First-principles data

Task: estimate the r2SCAN result for hexagonal ZnBaGe [P-6m2].
Answer: real permittivity ε′ at 633 nm -1.8 and imaginary permittivity ε″ at 633 nm 11

Q: What does r2SCAN+rVV10 give for monoclinic TmO2H2Cl [P21/m]?
A: The elastic stiffness C11 is 126 GPa, the elastic stiffness C12 is 51.7 GPa, the elastic stiffness C13 is 21.4 GPa, the elastic stiffness C22 is 172 GPa, the elastic stiffness C23 is 42.9 GPa and the elastic stiffness C33 is 101 GPa.

Q: What does v2-sregTM give for tetragonal AlGaAu2Ca (100) [I-4m2] (8.3 Å film)?
A: The work function φ is 3.98 eV.

Q: What does HSE06 give for Rb3AgTe2 [R-3c]?
A: The calculated minimum direct band gap is 2.84 eV, the calculated band-gap energy (incl. SOC) is 2.59 eV and the calculated spin-orbit-corrected direct band-gap energy is 2.64 eV.

Q: What does r2SCAN with HSE06 band edges give for a N_O center in α-tellurium dioxide [P41212] (in the growth that favours it most)?
A: The defect formation energy at mid-gap is 3.00 eV.

Task: estimate the r2SCAN+U result for orthorhombic MnSbO4 [Cmmm] (at 600 K).
Answer: median speed of the phonons responsible for heat conduction along the hardest heat-flow direction 2.2 km/s and median heat-carrier lifetime in the least thermally conductive direction 7.1 ps

Q: What does r2SCAN give for BaNi2P8 [Fm-3m]?
A: The formation energy from the elements is -0.34 eV per atom.

Q: What does HSE06 give for BiPt3O8 [P63mc]?
A: The calculated band-gap energy (incl. SOC) is 0.00 eV.

Task: estimate the HSE06 result for hole transport in rhombohedral DyTlS2 [R-3m].
Answer: maximum power factor divided by relaxation time at room temperature 2.8 ×10¹⁰ W/(m K² s), maximum power factor divided by relaxation time at 600 K 7.7 ×10¹⁰ W/(m K² s) and maximum power factor divided by relaxation time at 900 K 14 ×10¹⁰ W/(m K² s)

Q: What does r2SCAN give for triclinic BaSc2P4O14 [P-1] (at 600 K)?
A: The lattice contribution to the thermal conductivity is 1.5 W m⁻¹ K⁻¹, the lattice thermal conductivity κ_pure of isotopically pure material is 1.5 W m⁻¹ K⁻¹, the κph with boundary scattering for 100 nm grains is 1.4 W m⁻¹ K⁻¹, the lattice component of thermal diffusivity is 0.61 mm²/s, the isochoric heat capacity per unit volume is 2.46 MJ/(m³ K) and the heat-capacity-weighted anharmonic linewidth (% of frequency) is 4.0.

Task: estimate the PBEsol result for monoclinic cadmium nitride [C2/m] (on the lattice of Ca3N2).
Answer: lowest optical-branch frequency at the BZ center (negative for an imaginary mode) -130.3 cm-1

Q: What does r2SCAN give for monoclinic TcInLi4O6 [C2]?
A: The formation energy from the elements is -1.94 eV per atom.